Computed values

crystal & space group & case & method & remark & result \\
\hline
CuMg$_2$V$_2$O$_8$ & P2$_1$/c, #14 & - & r²SCAN & - & calculated dE_g^dir/d ln V 2.83 eV; volume scaling exponent of the magnetic moment 0.06; modulus of hydrostatic compression 114 GPa \\
AgIrS$_2$ & P2$_1$/m, #11 & - & r²SCAN & - & Ir–S nearest-neighbor distance 2.36 Å; Ag–S nearest-neighbor distance 2.38 Å \\
Ta$_5$Ru$_6$Pt & Immm, #71 & - & r²SCAN & - & elastic stiffness C11 401 GPa; elastic stiffness C12 232 GPa; elastic stiffness C13 199 GPa; elastic stiffness C22 371 GPa; elastic stiffness C23 221 GPa; elastic stiffness C33 405 GPa \\
C$_6$H$_5$Cl$_2$N & P2$_1$/c, #14 & - & r2SCAN+rVV10 & - & m$_e$* 5.50 mₑ \\
Heusler NbCo2Al & Fm-3m & V substituting for Nb, 1 in 8 & PBEsol & - & electronic DOS in a window of about ±0.4 eV centered on the Fermi energy 0.541 states/eV per atom; spin polarisation in the vicinity of the Fermi level 21.18 %; total spin moment per cell 15.95 μB; maximum atom-resolved spin moment 1.001 μB \\
Sr$_2$BiAlS$_5$ & Cmc2$_1$, #36 & positive charge carriers (holes) & HSE06 + spin-orbit coupling & - & maximum S²σ/τ at 300 K 12 ×10¹⁰ W/(m K² s); maximum S²σ/τ at 600 K 24 ×10¹⁰ W/(m K² s); maximum S²σ/τ at 900 K 30 ×10¹⁰ W/(m K² s) \\
Zr$_6$MoRh & I4/mmm, #139 & - & r²SCAN & - & Zr–Mo nearest-neighbor distance 2.85 Å; Zr–Rh nearest-neighbor distance 2.85 Å; closest Zr–Zr contact distance 3.09 Å \\
TlPbMnCl$_5$ & C2/c, #15 & - & r2SCAN+U+rVV10 & - & n(Mn 3d) per atom summed over filled states 5.2; mean energy of the filled manganese 3d states measured from the valence band edge -2.64 eV; n(Cl 3p) per atom summed over filled states 5.5; mean energy of the filled chlorine 3p states measured from the valence band edge -1.98 eV \\
MgScGaO4 & Imma & - & r²SCAN & - & root-mean-square displacement of Mg along one axis at 0 K 0.049 Å; root-mean-square displacement of Sc along one axis at 0 K 0.039 Å; root-mean-square displacement of Ga along one axis at 0 K 0.035 Å; root-mean-square displacement of O along one axis at 0 K 0.051 Å \\
double perovskite Cs$_2$NaCeCl$_6$ & - & - & r2SCAN+U & - & bulk modulus B 20 GPa \\
LiTb$_4$Ga$_6$Al$_6$ & Im$\bar{3}$m, #229 & - & r²SCAN & 4f moments left out & magnetic moment 0.00 μB/atom \\
Co$_6$Al$_5$Ge & Cmmm, #65 & - & r²SCAN & - & electric field gradient V$_{zz}$ at Ge 0.54 ×10²¹ V/m²; electric field gradient asymmetry η at the germanium nucleus 0.54; magnitude of C$_Q$(Ge) 2.56 MHz; highest nuclear quadrupole resonance frequency of germanium 0.416 MHz \\
USn & R$\bar{3}$m, #166 & under uniaxial strain of +2.4% in the [0001] direction, other dimensions fixed & PBEsol & - & magnetic moment 1.06 μB/atom \\
NaCl-type GaTe & - & - & r²SCAN & - & centre of gravity of the occupied Te 5p states with respect to the Fermi energy -3.38 eV \\
Mo$_2$CrNiN & P4/mmm, #123 & - & MACE-MPA-0 (machine-learned potential) & - & VRH shear modulus G 77.69 GPa; VRH-averaged elastic modulus E 211.7 GPa; c$_{11}$ 502.7 GPa; c$_{12}$ 158.2 GPa; c$_{13}$ 155.0 GPa; c$_{33}$ 382.5 GPa \\
Sc$_4$Pd$_3$Cu & P4/mmm, #123 & - & r²SCAN & - & electrical resistivity of a square nanowire 8 nm wide at 300 K (r2SCAN) 17.9 μΩ·cm \\
Al$_5$BN$_6$ & P31m, #157 & +2% uniaxial deformation along [0001] & r²SCAN & - & lowest optical phonon frequency at Γ (imaginary shown as negative) 262.6 cm^-1; average lattice thermal conductivity at 300 K 115.3 W/mK; κ$_L$ perpendicular to c at 300 K 114.6 W/mK; c-axis lattice thermal conductivity at 300 K 116.6 W/mK; directionally averaged lattice thermal conductivity at 300 K without isotope scattering 115.9 W/mK \\
CsBa2Br5 & P21/c & at 300 K & r2SCAN+rVV10 & - & lattice contribution to the thermal conductivity parallel to a 0.46 W/mK; lattice contribution to the b-axis thermal conductivity 0.52 W/mK; κ$_{lat}$ (c axis) 0.44 W/mK \\
Tl$_2$MgTe$_2$ & R$\bar{3}$m, #166 & - & rev-vdW-DF2 & - & volume per atom 32.3 Å3/atom \\
InTa$_3$O$_9$ (102) & P2$_1$/m, #11 & terminated by 2 O, with O beneath, from the bulk band edges & HSE06 & - & VBM depth below vacuum 8.16 eV \\
RuAs$_3$ & P$\bar{1}$, #2 & - & r²SCAN & - & m$_e$* 0.47 mₑ \\
HgP2 & R3m & - & r2SCAN+rVV10 & - & elastic stiffness C11 122 GPa; elastic stiffness C12 23.5 GPa; elastic stiffness C13 9.9 GPa; elastic stiffness C33 35.1 GPa; elastic stiffness C44 3.9 GPa; elastic stiffness C14 0.4 GPa \\
K$_2$O$_2$ & Immm, #71 & - & r2SCAN shifted to the HSE06 gap & - & static refractive index n(0) 1.56; clamped-ion dielectric permittivity ε(∞) 2.43; real refractive index (589 nm) 1.58; static electronic birefringence 0.139; 589 nm birefringence 0.149; Abbe's number 37 \\
Pb$_2$O$_3$ & R$\bar{3}$, #148 & absolute temperature 300 K & r2SCAN+rVV10 & - & a-axis lattice thermal conductivity of a single 100 nm grain 3.1 W/mK; lattice thermal conductivity κ$_L$ of an individual 100 nm crystallite along the b axis 3.1 W/mK; lattice thermal conductivity along the c axis within a single 100 nm grain 1.1 W/mK \\
ordered RbAgSe$_{0.5}$Te$_{0.5}$ & P$\bar{6}$m2, #187 & (10$\bar{1}$0)-plane biaxial strain: -2% & r²SCAN & without LO-TO splitting & top zone-centre optical mode 161 cm^-1 \\
ordered Mg$_{0.5}$Zn$_{0.5}$KF$_3$ & Fm$\bar{3}$m, #225 & fixed MgZnTl$_2$F$_6$ cell & LAK & - & calculated direct gap E$_g$,dir 6.254 eV \\
LaPd$_2$Ga$_3$ (0001) & P6/mmm, #191 & LaPd$_2$-terminated, with 3 Ga beneath & r²SCAN & - & workfunction 3.46 eV \\
ZrSiCSn & P3m1, #156 & - & LAK & doubtful: it includes the strain energy of another functional's geometry & enthalpy of formation 0.54 eV/atom \\
ScSiTe$_3$ & P$\bar{3}$1m, #162 & absolute temperature 300 K & r2SCAN+rVV10 & - & median group velocity v$_g$ of the heat carriers in the direction of maximum thermal conductivity 1.7 km s⁻¹; τ$_{median}$ of heat carriers along the axis of largest κ 28 ps \\
CsTlNpSe3 & P21/m & 237Np Mössbauer spectrum & r2SCAN+rVV10 & - & δ$_{IS}$ (Np, rel. to NpAl$_2$) 0.00 mm/s \\
NaMgNiAtO$_6$ & P312, #149 & - & r2SCAN+U & - & absolute local spin moment on Ni including SOC 1.70 μB \\
Ca6Sb2AsP & P21/c & - & r2SCAN+rVV10 & - & volume per atom 31.0 Å3/atom \\